Within r²SCAN, In2GaBN4 (R3m, #160) is found to have a unit cell volume (hexagonal axes) of 291.9 Å³ and a number of formula units Z of 3.
Fr2Li2Hg2Te3Se (C2, #5) was studied in r²SCAN, where its unit cell volume (20 atoms) equals 678.1 Å³ and its volume per atom equals 33.90 Å³.
Within r²SCAN, Sr7Ge2Te2S7 (P3m1) is found to have a unit cell volume of 988.9 Å³ and a number of formula units Z of 2.
InSbS2 (P4/mmm, #123) was studied in PBEsol+D3(BJ), where its unit cell volume (4 atoms) equals 86.89 Å³.
CaBe2Ge2 (P4/nmm, #129) was studied in GGA-PBE, where its unit cell volume (Z = 2) equals 160.4 Å³.
Within PET-MAD-S 1.6+D3(BJ) (machine-learned potential), chalcopyrite cadmium germanium arsenide is found to have a unit cell volume of 397.7 Å³ and a number of formula units Z of 4.
InAl3N4 (P3m1) was studied in GGA-PBEsol, where its unit cell volume equals 93.18 Å³ and its number of atoms in the cell equals 8.
Within r²SCAN, BaCaSbAs (P212121) is found to have a unit cell volume (16 atoms) of 555.2 Å³ and a volume per atom of 34.70 Å³.
Within r²SCAN, SnSiGe2 (Pm) is found to have a unit cell volume (8 atoms) of 198.6 Å³.
ReSiB (I4mm) was studied in r²SCAN, where its unit cell volume (Z = 2) equals 65.58 Å³.
Within GGA-PBE, chalcopyrite magnesium silicon nitride is found to have a unit cell volume (16 atoms) of 173.0 Å³.
Within SevenNet-0+D3(BJ) (machine-learned potential), SrMgBiI (R-3m) is found to have a unit cell volume (hexagonal axes) of 868.5 Å³ and a number of formula units Z of 6.